Calculated properties

We ran HSE06 on Pd4S (P-42_1c) and found that its unit-cell volume is 148.1 Å³, its number of atoms in the cell is 10 and its volume per atom is 14.81 Å³.
When ScNi4N5 (P4/mmm) is calculated with PBEsol, the unit-cell volume is 135.5 Å³, the number of formula units Z is 1 and the volume per atom is 13.55 Å³.